When Sc2NF2 (space group P-3m1) is calculated with r²SCAN+rVV10, the net moment per formula unit is 0.00 μB.